compound  space group  system  theory  linear specific heat coefficient γ [mJ/(mol K²)]
orthorhombic NiPd4  No. 71  with the lattice vectors of Rh4Ni  PBEsol+DMFT  40.825
monoclinic CoRh2  No. 12  uniaxial strain ∥ [010]: +1.5%  PBEsol+DMFT  29.616